Computed values

- YO(OH) in Cmc21: r²SCAN+rVV10 volume of the conventional unit cell (16 atoms) 205.0 Å³
- vanadium ruthenium silicide V5RuSi2 in P-4m2, #115: PET-OMAD-S (machine-learned potential) volume of the unit cell 100.4 Å³, number of formula units Z 1
- Ta3VO10 in Pm: PBEsol+U unit-cell volume 185.1 Å³, number of atoms in the cell 14
- thorium oxyselenide (ThOSe) in P4/nmm, #129: r²SCAN+D4 unit cell volume (6 atoms) 114.3 Å³, volume per atom 19.05 Å³
- Sc3Ru2Ir in P4/mmm: DFT (PBEsol) cell volume V 95.50 Å³, number of atoms in the cell 6
- Na3 O6 Re1 in I4/mcm, #140: r2SCAN meta-GGA unit-cell volume 572.4 Å³, number of formula units Z 4
- Cd2 Pb1 S1 Te3 Zn1 in Amm2, #38: PET-OMat-S (machine-learned potential) unit cell volume 505.4 Å³, number of atoms in the cell 16, volume per atom 31.59 Å³
- C6 Mo1 Si4 Ta1 in P3m1, #156: HSE12s volume of the conventional unit cell 135.1 Å³, number of atoms in the cell 12, volume per atom 11.26 Å³
- sodium zinc tin germanide Na2ZnSnGe4 in I-42d, #122: r2SCAN meta-GGA conventional cell volume (32 atoms) 713.9 Å³
- Ba2 O11 Te2 V2 in P2_1/m, #11: HSE06+D3 volume of the unit cell (Z = 2) 534.5 Å³, volume per atom 15.72 Å³
- B6 N5 Sb1 in Pmm2, #25: GFN1-xTB (tight binding) cell volume 90.92 Å³, number of formula units Z 1, volume per atom 7.576 Å³
- Cu2 Mg1 Se4 Si1 in Pmn2_1, #31: DFT-LDA unit cell volume 340.3 Å³, number of atoms in the cell 16, volume per atom 21.27 Å³
- Mg4AgAl in I422: BLYP+SOC unit cell volume (Z = 2) 260.6 Å³
- Sr3Pd4Sn4 in Immm: r2SCAN meta-GGA cell volume (Z = 2) 570.0 Å³
- nickel silicide Ni5Si3 in P6_3/mcm, #193: r2SCAN meta-GGA unit-cell volume (16 atoms) 177.9 Å³
- magnesium zinc telluride MgZnTe2 in Pmn2_1, #31: r²SCAN+rVV10 unit-cell volume 245.4 Å³, number of atoms in the cell 8
- zinc selenide (ZnSe) in P4/nmm, #129: revPBE+D3(BJ) cell volume (Z = 2) 81.51 Å³
- Co-Ni-Al compound CoNiAl12 in P-1, #2: PET-OMAD-S (machine-learned potential) unit cell volume (Z = 1) 212.1 Å³
- tin carbide SnC3 in Imm2, #44: PET-MAD-S 1.6 (machine-learned potential) volume of the unit cell (16 atoms) 166.1 Å³
- B2 TbZn: r2SCAN meta-GGA cell volume 45.16 Å³, number of atoms in the cell 2
- lanthanum zinc germanide LaZn2Ge2 in I4/mmm, #139: r2SCAN meta-GGA cell volume (Z = 2) 200.0 Å³
- titanium platinum silicide TiPtSi in F-43m, #216: mBEEF conventional cell volume 198.1 Å³, number of atoms in the cell 12
- In1 S1 Sb1 Te2 in C2/m, #12: rVV10 unit-cell volume (20 atoms) 608.3 Å³
- cesium potassium thallium fluoride Cs2KTlF4 in Cm, #8: DFT (PBEsol) volume of the unit cell 386.4 Å³, number of formula units Z 2, volume per atom 24.15 Å³
- Hf1 Se2 Te2 Ti1 in P3m1, #156: DFT-LDA unit cell volume 145.7 Å³, number of formula units Z 1
- Sr-Pt-Ag compound Sr4Pt2Ag in Cm, #8: r2SCAN meta-GGA cell volume 890.7 Å³, number of atoms in the cell 28
- chalcopyrite CdSiAs2 in I-42d: PET-MAD-S 1.6 (machine-learned potential) cell volume (16 atoms) 383.6 Å³
- CdInAlO4 in Imma: MACE-MPA-0 (machine-learned potential) cell volume 351.0 Å³, number of atoms in the cell 28, volume per atom 12.53 Å³
- Ge1 Ni3 S5 in P2_1, #4: r²SCAN+rVV10 cell volume V (36 atoms) 607.0 Å³, volume per atom 16.86 Å³
- magnesium indium selenide (MgIn2Se4) in I-42m, #121: PET-MAD-S 1.6 (machine-learned potential) volume of the unit cell (Z = 2) 401.5 Å³, volume per atom 28.68 Å³
- GaAlN2 in Ima2: DFT (PBE) unit cell volume 358.4 Å³, number of formula units Z 8
- corundum-type Mg4Ta2O9 in P-3c1: r²SCAN+D4 unit-cell volume (Z = 2) 320.7 Å³